Calculated properties

Within r²SCAN+rVV10, SrGeN2 in P21/c is found to have a net magnetic moment μ of 0.0 μ_B/atom.